{"compound": "Mg6Se5S", "space_group": "C2/m, monoclinic", "system": "at 300 K", "method": "r2SCAN", "frequency below which heat is carried in 100 nm grains (50%) [cm-1]": 81, "frequency below which heat is carried in 100 nm grains (90%) [cm-1]": 165}
{"compound": "CuCoGaO4", "space_group": "Imma", "system": "at 300 K", "method": "r2SCAN+U", "frequency below which heat is carried in 100 nm grains (50%) [cm-1]": 103, "frequency below which heat is carried in 100 nm grains (90%) [cm-1]": 252}
{"compound": "TaRhBa2O6", "space_group": "P63/mmc, hexagonal", "system": "at 300 K", "method": "r2SCAN", "frequency below which heat is carried in 100 nm grains (50%) [cm-1]": 77, "frequency below which heat is carried in 100 nm grains (90%) [cm-1]": 293}
{"compound": "ZnBa2Si2O7", "space_group": "C2/c, monoclinic", "system": "at 600 K", "method": "r2SCAN", "frequency below which heat is carried in 100 nm grains (50%) [cm-1]": 55, "frequency below which heat is carried in 100 nm grains (90%) [cm-1]": 301}
{"compound": "Ca8N4S", "space_group": "F-43m", "system": "at 300 K", "method": "r2SCAN", "frequency below which heat is carried in 100 nm grains (50%) [cm-1]": 65, "frequency below which heat is carried in 100 nm grains (90%) [cm-1]": 184}
{"compound": "IrEuKH6", "space_group": "F-43m, cubic", "system": "at 300 K", "method": "r2SCAN", "frequency below which heat is carried in 100 nm grains (50%) [cm-1]": 52, "frequency below which heat is carried in 100 nm grains (90%) [cm-1]": 72}
{"compound": "CuAl3Se5", "space_group": "P1", "system": "at 600 K", "method": "r2SCAN", "frequency below which heat is carried in 100 nm grains (50%) [cm-1]": 40, "frequency below which heat is carried in 100 nm grains (90%) [cm-1]": 97}
{"compound": "AlCd2AgO4", "space_group": "I-42m, tetragonal", "system": "at 300 K", "method": "r2SCAN", "frequency below which heat is carried in 100 nm grains (50%) [cm-1]": 74, "frequency below which heat is carried in 100 nm grains (90%) [cm-1]": 287}
{"compound": "serrabrancaite (MnPO4·H2O)", "system": "at 300 K", "method": "r2SCAN+U", "frequency below which heat is carried in 100 nm grains (50%) [cm-1]": 101, "frequency below which heat is carried in 100 nm grains (90%) [cm-1]": 243}
{"compound": "CaV2O10P2", "space_group": "Fdd2, orthorhombic", "system": "at 300 K", "method": "r2SCAN+U", "frequency below which heat is carried in 100 nm grains (50%) [cm-1]": 85, "frequency below which heat is carried in 100 nm grains (90%) [cm-1]": 362}
{"compound": "FeTaO4", "space_group": "P2/c", "system": "at 300 K", "method": "r2SCAN+U", "frequency below which heat is carried in 100 nm grains (50%) [cm-1]": 96, "frequency below which heat is carried in 100 nm grains (90%) [cm-1]": 311}
{"compound": "ScK3P2", "space_group": "Ibam, orthorhombic", "system": "at 300 K", "method": "r2SCAN+rVV10", "frequency below which heat is carried in 100 nm grains (50%) [cm-1]": 54, "frequency below which heat is carried in 100 nm grains (90%) [cm-1]": 189}